{"formula": "FeB-type YCu", "sg": "Pnma", "xc": "r2SCAN meta-GGA", "V/N [A^3/atom]": 21.5}
{"formula": "rock-salt ScSe", "case": "dilute-limit V incorporation", "xc": "r2SCAN meta-GGA", "remark": "it replaces Sc", "solution enthalpy at the solid solubility limit [eV]": 1.67, "volume change ΔV [Å³ per solute atom]": -1.8, "magnetic moment m of the solute [μB]": 2.5}
{"formula": "CsNaFe2I8", "sg": "P-3", "xc": "r2SCAN+U+rVV10", "Néel point [K]": 7.5, "MFA critical temperature Tc [K]": 27, "Curie-Weiss temperature θCW [K]": -80, "bandwidth of spin-wave excitations [meV]": 4.7, "maximum magnon velocity [km s⁻¹]": 1.8}
{"formula": "Ba3ZnGa", "sg": "Cmcm", "xc": "r2SCAN+rVV10", "unscreened intraband plasma energy [eV]": 2.77, "minimum unscreened plasma energy over polarizations [eV]": 1.54, "lowest bulk plasmon energy [eV]": 7.12, "−Re(ε)/Im(ε) at a wavelength of 633 nm": 0.50, "solar energy absorption of an opaque layer [%]": 39, "visible light transmittance of a 10 nm film [%]": 32}
{"formula": "AgMnIn4S8", "sg": "R3m", "case": "at 600 K", "xc": "r2SCAN meta-GGA", "median heat-carrier MFP [nm]": 27, "median velocity of the phonons responsible for heat conduction [km s⁻¹]": 2.3, "median lifetime of heat-carrying phonons [ps]": 9.5}
{"formula": "CuVO4", "sg": "Imma", "case": "NM calculation", "xc": "r2SCAN+U", "E_f [eV per atom]": -1.57}
{"formula": "LuNiAs", "sg": "P63/mmc", "xc": "vdW-DF-cx", "V/N [A^3/atom]": 17.0}
{"formula": "Zn5SeTe4", "sg": "I-4m2", "xc": "DFT (PBEsol)", "V/N [A^3/atom]": 26.7}